Computed values

ZrNiZn11 in C2/m, no. 12
functional: r²SCAN
electrons per atom (filled shells, Zr 4d): 3.8
band centre from the Fermi level (filled shells, Zr 4d): -1.86 eV
electrons per atom (filled shells, Ni 3d): 9.1
band centre from the Fermi level (filled shells, Ni 3d): -1.79 eV
electrons per atom (filled shells, Zn 3d): 10
band centre from the Fermi level (filled shells, Zn 3d): -7.74 eV

C2H8AuClN4S2 in C2/c, no. 15
functional: r2SCAN+rVV10
electrons per atom (filled shells, H 1s): 0.5
band centre from the valence band top (filled shells, H 1s): -8.63 eV
electrons per atom (filled shells, S 3p): 4.3
band centre from the valence band top (filled shells, S 3p): -2.75 eV
electrons per atom (filled shells, Cl 3p): 5.7
band centre from the valence band top (filled shells, Cl 3p): -1.84 eV

YbCoGa5 in P4/mmm, no. 123
functional: r²SCAN
electrons per atom (filled shells, Yb 5d): 2.6
band centre from the Fermi level (filled shells, Yb 5d): -3.62 eV
electrons per atom (filled shells, Yb 4f): 13.6
band centre from the Fermi level (filled shells, Yb 4f): -0.54 eV
electrons per atom (filled shells, Co 3d): 8.0
band centre from the Fermi level (filled shells, Co 3d): -1.69 eV

Ag2AuV3S6 in P-62m, no. 189
functional: r²SCAN
electrons per atom (filled shells, Ag 4d): 9.8
band centre from the Fermi level (filled shells, Ag 4d): -4.67 eV
electrons per atom (filled shells, Au 5d): 9.6
band centre from the Fermi level (filled shells, Au 5d): -4.44 eV
electrons per atom (filled shells, V 3d): 3.9
band centre from the Fermi level (filled shells, V 3d): -2.44 eV

C5H7N11O6 in P-1, no. 2
functional: r2SCAN+rVV10
electrons per atom (filled shells, C 2p): 2.3
band centre from the valence band top (filled shells, C 2p): -5.45 eV
electrons per atom (filled shells, H 1s): 0.5
band centre from the valence band top (filled shells, H 1s): -7.60 eV
electrons per atom (filled shells, O 2p): 4.4
band centre from the valence band top (filled shells, O 2p): -3.64 eV

C2H7N7O3 in Fdd2, no. 43
functional: r2SCAN+rVV10
electrons per atom (filled shells, C 2p): 2.5
band centre from the valence band top (filled shells, C 2p): -5.62 eV
electrons per atom (filled shells, H 1s): 0.6
band centre from the valence band top (filled shells, H 1s): -6.42 eV
electrons per atom (filled shells, O 2p): 4.5
band centre from the valence band top (filled shells, O 2p): -2.92 eV

Ag6Zn2Ga3 in R-3m, no. 166
functional: r²SCAN
electrons per atom (filled shells, Ga 4p): 2.2
band centre from the Fermi level (filled shells, Ga 4p): -4.02 eV

V3MoGa2C2 in P3m1, no. 156
functional: r²SCAN
electrons per atom (filled shells, V 3d): 3.9
band centre from the Fermi level (filled shells, V 3d): -2.66 eV
electrons per atom (filled shells, Mo 4d): 5.2
band centre from the Fermi level (filled shells, Mo 4d): -3.60 eV
electrons per atom (filled shells, Ga 4s): 1.1
band centre from the Fermi level (filled shells, Ga 4s): -6.71 eV